orthorhombic Al₂In₂PAsSb₂ [Amm2] by PET-OMat-S (machine-learned potential) → cell volume V (16 atoms) 461.3 Å³
Ni2AlSi3 [Pn-3m] by DFT-PBE → cell volume V 163.3 Å³, number of formula units Z 2
rhombohedral BaLa₂Pt [R-3m] by TM → cell volume V (hexagonal axes, 12 atoms) 476.2 Å³
orthorhombic yttrium orthotantalate [Pmn2₁] by r²SCAN+SOC → cell volume V (12 atoms) 151.9 Å³
TaPd3 [Pmmn] by DFT-PBEsol → cell volume V (Z = 2) 119.6 Å³, volume per atom 14.95 Å³
tetragonal SrFeSnBi [I4/mmm] by DFT-PBEsol → cell volume V (Z = 4) 421.8 Å³
tetragonal Nb₂SiP [P4mm] by HSE12s → cell volume V 61.59 Å³, number of formula units Z 1, volume per atom 15.40 Å³
tetragonal SrMg₄Ge₃ [P4/mmm] by vdW-DF-C09 → cell volume V (Z = 1) 181.0 Å³
orthorhombic monocalcium gallate [Pna2₁] by revPBE+D3 → cell volume V (56 atoms) 738.6 Å³
PdAg2 [Immm] by DFT-PBE → cell volume V 101.1 Å³, number of atoms in the cell 6, volume per atom 16.84 Å³
orthorhombic BaCaSr₂Zr₄O₁₂ [Imm2] by DFT-PBEsol → cell volume V 570.7 Å³, number of formula units Z 2
V6CrMo4In [Imm2] by SevenNet-l3i5 (machine-learned potential) → cell volume V (24 atoms) 351.6 Å³